Computed values

DFT (r2SCAN) gives PdCaBa3O6 (R-3c) a Ba RMS displacement per axis at 298 K of 0.080 Å, a Ca RMS displacement per axis at 298 K of 0.074 Å, a Pd RMS displacement per axis at 298 K of 0.059 Å and an O RMS displacement per axis at 298 K of 0.086 Å.
r2SCAN+rVV10 predicts that In7Te10 (R32) has an In RMS displacement per axis at 298 K of 0.138 Å and a Te RMS displacement per axis at 298 K of 0.146 Å.
DFT (r2SCAN) predicts that NaHoGeO4 (Pnma) has a Na RMS displacement per axis at 298 K of 0.109 Å, a Ho RMS displacement per axis at 298 K of 0.068 Å, a Ge RMS displacement per axis at 298 K of 0.069 Å and an O RMS displacement per axis at 298 K of 0.088 Å.
r2SCAN+U gives BaNiO2 (Cmcm) a Ba RMS displacement per axis at 298 K of 0.104 Å, a Ni RMS displacement per axis at 298 K of 0.082 Å and an O RMS displacement per axis at 298 K of 0.095 Å.
DFT (r2SCAN) gives Ag2SrBaTe2F2 (P4mm) an Ag RMS displacement per axis at 298 K of 0.162 Å, a Ba RMS displacement per axis at 298 K of 0.105 Å, a Sr RMS displacement per axis at 298 K of 0.112 Å, a Te RMS displacement per axis at 298 K of 0.114 Å and a F RMS displacement per axis at 298 K of 0.118 Å.
DFT (r2SCAN) predicts that α-cesium orthomolybdate (Pnma) has a Cs RMS displacement per axis at 298 K of 0.166 Å, a Mo RMS displacement per axis at 298 K of 0.133 Å and an O RMS displacement per axis at 298 K of 0.213 Å.
r2SCAN+U predicts that cobalt(II) metaphosphate (C2/c) has a Co RMS displacement per axis at 298 K of 0.080 Å, a P RMS displacement per axis at 298 K of 0.076 Å and an O RMS displacement per axis at 298 K of 0.108 Å.